First-principles data

With r2SCAN+rVV10, we obtain for amorphous Al₂₅.₆Y₁₄.₄O₆₀ (remark: a learned potential made the glass) a S_vib at T = 300 K of 1.97 k_B per atom and a zero-point energy of 79.7 meV atom⁻¹.
With DFT (r2SCAN), we obtain for SrSn intermetallic in Pnma a ΔE_hull of 16 meV atom⁻¹, an E_coh per atom of 3.31 eV/atom, a DOS(E_F) of 0.31 per eV per atom, an unrenormalised electronic heat capacity coefficient of 1.48 mJ/(mol K²), a ρ of 4.92 g/cm3 and a formation energy with SOC of -0.780 eV/atom. In the lab, SrSn (CrB type, Cmcm) shows a density of 5.02 g/cm³ (X-ray diffraction).
Calculations on MnSn₃ intermetallic in P-1 with DFT (r2SCAN) yield a ΔE_hull of 127 meV atom⁻¹, an E_coh per atom of 3.15 eV/atom, a DOS(E_F) of 0.48 per eV per atom, an unrenormalised electronic heat capacity coefficient of 4.56 mJ/(mol K²), a ρ of 7.05 g/cm3 and a formation energy with SOC of 0.104 eV/atom.
With DFT (r2SCAN), we obtain for Ni₂RuPt intermetallic in I-4m2 a ΔE_hull of 116 meV atom⁻¹, an E_coh per atom of 5.28 eV/atom, a DOS(E_F) of 1.14 per eV per atom, an unrenormalised electronic heat capacity coefficient of 10.72 mJ/(mol K²), a ρ of 13.72 g/cm3 and a formation energy with SOC of 0.034 eV/atom.